First-principles data

At the PBEsol+DMFT level, YPd₃Al₂ (P6/mmm, no. 191) shows an electronic heat capacity coefficient γ of 8.262 mJ/(mol K²).
At the PBEsol+DMFT level, MoW2Mn6Pt3 (C2/m) shows an electronic heat capacity coefficient γ of 86.29 mJ/(mol K²).
According to PBEsol+DMFT, CoAg₂Cu₃(10-10) (P-3m1, no. 164) (4.6-Å-thick slab) has an electronic heat capacity coefficient γ of 49.356 mJ/(mol K²).
At the PBEsol+DMFT level, Mn₃FeAl₂B₄ (Cm, no. 8) shows an electronic heat capacity coefficient γ of 60.45 mJ/(mol K²).
According to PBEsol+DMFT, TaVN (P3m1, no. 156) has an electronic heat capacity coefficient γ of 4.170 mJ/(mol K²).
According to PBEsol+DMFT, Ni (Fm-3m, no. 225) has an electronic heat capacity coefficient γ of 22.13 mJ/(mol K²). When it is measured, the Sommerfeld coefficient is 7.11 mJ/(mol K²).
According to PBEsol+DMFT, ZrVMo2N4 (P2/m) (P2/m order with 67% unlike pairs) has an electronic heat capacity coefficient γ of 10.992 mJ/(mol K²).
According to PBEsol+DMFT, MgZrNi2 (Fm-3m) (+2.25% shear strain between [001] and [110]) has an electronic heat capacity coefficient γ of 8.040 mJ/(mol K²).
According to PBEsol+DMFT, CoRuAg (I4mm, no. 107) has an electronic heat capacity coefficient γ of 17.469 mJ/(mol K²).
At the PBEsol+DMFT level, NiPd8In5 (Amm2) shows an electronic heat capacity coefficient γ of 18.07 mJ/(mol K²).
At the PBEsol+DMFT level, the (0001) surface of TaRu3 (P63/mmc) (4.3 Å film) shows an electronic heat capacity coefficient γ of 14.148 mJ/(mol K²).
At the PBEsol+DMFT level, CaFe₂Si₂ (I4/mmm, no. 139) (under uniaxial strain of +1% in the [100] direction) shows an electronic heat capacity coefficient γ of 45.110 mJ/(mol K²).